Computed values

Ca2Ag [I4/mmm], (100) surface, 5.5 Å film | r²SCAN | nearest-neighbor distance averaged over all atoms 3.134 Å | z_max − z_min of the slab's atomic positions 3.603 Å | shortest interatomic distance d_min 3.096 Å